Calculations on Li3WRh4 (I4/mmm) with r²SCAN yield a distance to the convex hull of 0.0 meV atom⁻¹, an energy of cohesion of 4.53 eV atom⁻¹, a density of states at the Fermi level of 0.33 per eV per atom, a bare Sommerfeld coefficient of 6.24 mJ/(mol K²), a theoretical density of 10.01 g/cm³ and a formation energy with SOC of -0.219 eV atom⁻¹.
With r²SCAN, we obtain for lithium molybdenum nitride (Li6MoN4) (P4_2/nmc) a constant-volume heat capacity (Cv, 50 K) of 9 J/(mol K), a constant-volume heat capacity (Cv, 100 K) of 44 J/(mol K), a constant-volume heat capacity (Cv, 200 K) of 134 J/(mol K), a constant-volume heat capacity (Cv, 298 K) of 189 J/(mol K), a constant-volume heat capacity (Cv, 600 K) of 248 J/(mol K) and a constant-volume heat capacity (Cv, 1000 K) of 264 J/(mol K).
In the lab, Ni3B (Pnma) shows a Sommerfeld coefficient of 11.2 mJ/(mol K²) (single crystal) and a density of 8.17 g/cm³ (298 K). Calculations on nickel boride (Ni3B) (Cmcm) with r²SCAN yield a distance to the convex hull of 32 meV atom⁻¹, an energy of cohesion of 5.25 eV atom⁻¹, a density of states at the Fermi level of 0.62 per eV per atom, a bare Sommerfeld coefficient of 5.80 mJ/(mol K²) and a theoretical density of 8.49 g/cm³.
With r²SCAN+rVV10, harmonic, we obtain for ScWOs (Cmcm) a r2SCAN ratio of the top to the bottom of the first phonon gap (1 if gapless) of 1, a r2SCAN zero-point vibrational energy of 30.4 meV atom⁻¹ and a DFT (r2SCAN) vibrational entropy at T = 298 K of 99.9 J/(mol K).
With r²SCAN+U, we obtain for nickel rhodium tantalum oxide (NiRhTaO6) (P4_2nm) a phonon entropy at 50 K of 9.9 J/(mol K), a phonon entropy at 100 K of 37.8 J/(mol K), a phonon entropy at 200 K of 103.5 J/(mol K), a phonon entropy at 298 K of 163.8 J/(mol K), a phonon entropy at 600 K of 297.0 J/(mol K) and a phonon entropy at 1000 K of 405.9 J/(mol K).
With r²SCAN, we obtain for the Ca-Pd-Zn compound CaPdZn11 (C2/m) a distance to the convex hull of 38 meV atom⁻¹, an energy of cohesion of 1.96 eV atom⁻¹, a density of states at the Fermi level of 0.32 per eV per atom, a bare Sommerfeld coefficient of 9.9 mJ/(mol K²) and a theoretical density of 7.15 g/cm³.
Calculations on the Sc-Pd-In compound Sc5PdIn4 (P4/mmm) with r²SCAN yield a distance to the convex hull of 31 meV atom⁻¹, an energy of cohesion of 4.00 eV atom⁻¹, a density of states at the Fermi level of 0.58 per eV per atom, a bare Sommerfeld coefficient of 13.7 mJ/(mol K²) and a theoretical density of 6.11 g/cm³.
Calculations on Sc2Mo2Ge2C (C2/m) with r²SCAN yield a distance to the convex hull of 63 meV atom⁻¹, an energy of cohesion of 5.49 eV atom⁻¹, a density of states at the Fermi level of 0.23 per eV per atom, a bare Sommerfeld coefficient of 3.78 mJ/(mol K²) and a theoretical density of 6.32 g/cm³.
With r²SCAN, we obtain for Hf3CP (Cmcm) a distance to the convex hull of 0.0 meV atom⁻¹, an energy of cohesion of 7.15 eV atom⁻¹, a density of states at the Fermi level of 0.34 per eV per atom, a bare Sommerfeld coefficient of 4.00 mJ/(mol K²), a theoretical density of 12.1 g/cm³ and a formation energy with SOC of -1.135 eV atom⁻¹.
Calculations on ordered In0.5Al0.5As0.25Sb0.75 (P-4m2) with PET-OMAD-S (machine-learned potential) yield a lowest q = 0 optical phonon frequency ν_opt (minus sign if imaginary) of 39.56 1/cm, an average linear thermal expansion coefficient at room temperature of 4.739 10⁻⁶/K, a mean Gruneisen parameter ⟨γ⟩ (300 K) of 0.533, a heat capacity at constant pressure (300 K) of 47.02 J/(mol K) and an entropy at 298.15 K of 75.68 J/(mol K).
With r²SCAN, we obtain for titanium aluminum carbide (Ti6Al2C) (Fm-3m) a phonon entropy at 50 K of 11.7 J/(mol K), a phonon entropy at 100 K of 58.5 J/(mol K), a phonon entropy at 200 K of 156.6 J/(mol K), a phonon entropy at 298 K of 230.4 J/(mol K), a phonon entropy at 600 K of 376.2 J/(mol K) and a phonon entropy at 1000 K of 488.7 J/(mol K).
With r²SCAN, we obtain for calcium scandium osmium oxide (Ca2ScOsO6) (P2_1/c) a constant-volume heat capacity (Cv, 50 K) of 23 J/(mol K), a constant-volume heat capacity (Cv, 100 K) of 77 J/(mol K), a constant-volume heat capacity (Cv, 200 K) of 156 J/(mol K), a constant-volume heat capacity (Cv, 298 K) of 195 J/(mol K), a constant-volume heat capacity (Cv, 600 K) of 233 J/(mol K) and a constant-volume heat capacity (Cv, 1000 K) of 243 J/(mol K).
With PBEsol, we obtain for ScAlN2 (P2/m) a lowest q = 0 optical phonon frequency ν_opt (minus sign if imaginary) of 169.4 1/cm, an average linear thermal expansion coefficient at room temperature of 8.764 10⁻⁶/K, a mean Gruneisen parameter ⟨γ⟩ (300 K) of 1.957, a heat capacity at constant pressure (300 K) of 73.36 J/(mol K) and an entropy at 298.15 K of 56.68 J/(mol K).
In the lab, AlSi2ON3 (β-sialon, P63/m) shows a linear thermal expansion coefficient of 3 10⁻⁶/K (ceramic). With first-order quasi-harmonic phonons in HSE06 (with r²SCAN's k-mesh correction), we obtain for AlSi2ON3 (P21/m) an average linear thermal expansion coefficient at room temperature (HSE06) of 1.1 10⁻⁶/K, a HSE06 mean CLTE, 300 K to 1000 K of 2.7 10⁻⁶/K, a HSE06 Grüneisen parameter γ at room temperature of 0.34, a thermal pressure coefficient γ_V at room temperature calculated with HSE06 of 0.73 MPa/K, a HSE06 bulk modulus (Reuss average) at room temperature of 214.4 GPa and a specific heat at constant pressure at room temperature calculated with HSE06 of 98.0 J/(mol K).
With r²SCAN, we obtain for D03-ordered Fe3Co a constant-volume heat capacity (Cv, 50 K) of 9.6 J/(mol K), a constant-volume heat capacity (Cv, 100 K) of 43.6 J/(mol K), a constant-volume heat capacity (Cv, 200 K) of 78.8 J/(mol K), a constant-volume heat capacity (Cv, 298 K) of 89.6 J/(mol K), a constant-volume heat capacity (Cv, 600 K) of 97.2 J/(mol K) and a constant-volume heat capacity (Cv, 1000 K) of 98.8 J/(mol K).
Calculations on Nb2PtS6 (C2/m) with r²SCAN+rVV10 yield a distance to the convex hull of 1 meV atom⁻¹, an energy of cohesion of 5.22 eV atom⁻¹, a density of states at the Fermi level of 0.13 per eV per atom, a bare Sommerfeld coefficient of 2.70 mJ/(mol K²), a theoretical density of 5.44 g/cm³ and a formation energy with SOC of -0.980 eV atom⁻¹.